First-principles data

r2SCAN+U run on NaBiCoF6 (space group P-31c) finished: hole effective mass in the ab plane = 26 mₑ, effective hole mass along the crystallographic c axis = 17 mₑ
r2SCAN+rVV10 run on triclinic C30H28S2 (space group P-1, No. 2) finished: effective hole mass along a direction 3° from the a axis = 1.1 mₑ, mh* (4° from b) = 23 mₑ